First-principles data

| Compound | Symmetry | Functional | Energy above the convex hull [meV atom⁻¹] | E_coh [eV per atom] | D(EF) [per eV per atom] | Bare electronic specific heat coefficient γ [mJ/(mol K²)] | ρ [g cm⁻³] | Formation enthalpy with spin-orbit coupling [eV per atom] |
|---|---|---|---|---|---|---|---|---|
| Pt5Pd2Co | Fmmm, no. 69 | r²SCAN | 17 | 5.25 | 1.02 | 19.28 | 17.49 | -0.071 |